Calculated properties

compound; symmetry; system; method; remark; formation enthalpy [eV/atom]; measured
titanium nickel silicide TiNiSi4; #166; -; MS0; -; -0.18; -
YNi5Al2; I4/mmm; -; DFT-PBEsol; -; -0.48; -
MgNi3In2 intermetallic; #65; -; DFT-r2SCAN; -; -0.15; -
platinum germanide Pt3Ge5; #12; -; DFT-r2SCAN; -; -0.34; -
lead cadmium telluride PbCdTe2; #156; -; DFT (LDA); doubtful: it includes the strain energy of another functional's geometry; -0.16; -
rocksalt lanthanum phosphide; -; -; AM05; -; -1.54; formation enthalpy -72.2 kcal/mol (NaCl type)
Hg6SeTe5; #25; -; r2SCAN+rVV10; -; -0.16; -
Cs2ReO2S2; #15; -; r2SCAN+rVV10; -; -1.51; -
InHBrI; #160; -; rVV10; -; -0.28; -
calcium indium tantalum oxide Ca2InTaO6; #12; -; DFT-r2SCAN; -; -2.95; -
thallium strontium scandium bromide TlSr2ScBr8; #10; -; r2SCAN+rVV10; -; -1.95; -
CaCuSbTe3; #11; -; r2SCAN+rVV10; -; -0.63; -
La2Zn2AsP; #12; -; PET-OMat-S (machine-learned potential); -; -0.86; -
AgCuZnSnTe4; I-4; -; DFT-r2SCAN; -; -0.27; -
Zr6RhAu5 intermetallic; #12; -; DFT-r2SCAN; -; -0.57; -
SrMgIn2 intermetallic; #11; spin-unpolarized; r2SCAN+rVV10; -; -0.41; -
ScZr2Ni9 intermetallic; #166; -; DFT-r2SCAN; -; -0.38; -
CuAu-I InAlAs2; -; -; r2SCAN+rVV10; -; -0.47; -
CsRb3K2Bi2 intermetallic; #156; -; r2SCAN+rVV10; -; -0.51; -
LiCuC2; P4/mmm; -; vdW-DF3-opt2; -; 0.30; -
barium bismuth arsenide Ba2BiAs2; #71; -; r2SCAN+rVV10; -; -1.07; -
PdAl7; Cmcm; -; DFT-r2SCAN; -; -0.17; -
TaZnGa2 intermetallic; #119; -; DFT-r2SCAN; -; -0.17; -
CrB; Cmcm; -; DFT-r2SCAN; -; -0.42; formation enthalpy -75.4 kJ/mol (orthorhombic)